DFT results

formula	symmetry	method	visible light transmittance of a 10 nm film [%]	width of the hyperbolic frequency range [eV]	mean imaginary part of the interband dielectric function from 800 to 2500 nm
tetragonal NiS	P4_2/mnm, no. 136	r²SCAN	37	0.00	32
tetragonal NH4AgCl3	P-4m2, no. 115	r²SCAN	90	0.00	4.4
CuZnS2	P-4m2	r²SCAN	87	0.00	9.1
monoclinic Ba2SrLaO4	P2/m, no. 10	r²SCAN	93	0.00	0.69
monoclinic Sc2Hf3TiN6	C2/m, no. 12	r²SCAN	75	0.00	35
monoclinic Ca2BN	C2/m, no. 12	r2SCAN+rVV10	58	0.00	14
Ba5Au4In	P4/mmm	r²SCAN	50	0.00	18
CdP3	Pmmn	r²SCAN	67	1.65	0.57
hexagonal La4P3Te	P6_3/mmc, no. 194	r2SCAN+rVV10	45	0.17	8.6
rhombohedral CaNbO3	R3c, no. 161	r²SCAN	94	0.00	1.6
tetragonal Sr2PdCu3Ge4	P-4m2, no. 115	r²SCAN	45	0.00	33
tetragonal MgSc3S4	I4/mmm, no. 139	r²SCAN	81	0.32	16
orthorhombic Ca4AuZn3	Pmm2, no. 25	r²SCAN	50	0.00	29
tetragonal BaAgO2	P4/mmm, no. 123	r²SCAN	89	1.77	0.31
orthorhombic Ca2RhO3	Immm, no. 71	r²SCAN	86	1.58	3.5
trigonal Sr2RhC2	P-3m1, no. 164	r²SCAN	38	0.00	8.4
trigonal BaSc2S3	P-3m1, no. 164	r²SCAN	86	0.00	9.1
Ag6RhF8	R-3m	r²SCAN	80	0.07	2.1